Calculated properties

HoCo2In in Pmma / r²SCAN / volume of the unit cell 142.7 Å³ / number of atoms in the cell 8
Cu2HOCl in P4mm / optB88-vdW / volume of the unit cell 65.85 Å³ / number of atoms in the cell 5
W5Ir in Cmmm / GGA-PBEsol / volume of the unit cell (12 atoms) 185.8 Å³ / volume per atom 15.48 Å³
La2Y9Sc in P4/mmm / r²SCAN / volume of the unit cell 403.7 Å³ / number of atoms in the cell 12
In3NAsSb in P3m1 / GGA-PBEsol / volume of the unit cell (12 atoms) 304.6 Å³ / volume per atom 25.38 Å³
CoPtPd2 in Pmmm / HSE06 / volume of the unit cell 58.46 Å³ / number of formula units Z 1
LaAu4In in F-43m / GGA-PBEsol / volume of the unit cell 494.1 Å³ / number of atoms in the cell 24
Mn3Co4Ga5 in P2/m / r²SCAN / volume of the unit cell (12 atoms) 153.4 Å³
Fe3CoAs4 in Pm / r²SCAN / volume of the unit cell 111.0 Å³ / number of atoms in the cell 8 / volume per atom 13.88 Å³
K4CrPtF12 in R-3m / GGA-PBE / volume of the unit cell (hexagonal axes) 911.8 Å³ / number of formula units Z 3 / volume per atom 16.88 Å³
Bi2As2Se3O4 in Amm2 / SevenNet-l3i5 (machine-learned potential) / volume of the unit cell 401.5 Å³ / number of atoms in the cell 22
Y2Zn2InAl in Cm / r²SCAN / volume of the unit cell (12 atoms) 259.2 Å³
CaYAgTe3 in Cmcm / MACE-MPA-0 (machine-learned potential) / volume of the unit cell 715.1 Å³ / number of formula units Z 4 / volume per atom 29.80 Å³
La2PdCu3 in Pmm2 / GGA-PBEsol / volume of the unit cell 122.1 Å³ / number of atoms in the cell 6
PKU-5 (Al4B6O15) / r²SCAN / volume of the unit cell (hexagonal axes, Z = 3) 734.2 Å³
InSbTe4 in C2/m / HSE06+D3 / volume of the unit cell (12 atoms) 352.0 Å³ / volume per atom 29.33 Å³